{"compound": "YRu4Sb12", "space_group": "Im-3", "method": "DFT-r2SCAN", "ε″ (interband, 3 eV)": 24, "ε″ (interband, 5 eV)": 12}
{"compound": "Ga3Cu7Ca2", "space_group": "P2/m", "method": "DFT-r2SCAN", "ε″ (interband, 3 eV)": 7.2, "ε″ (interband, 5 eV)": 6.4}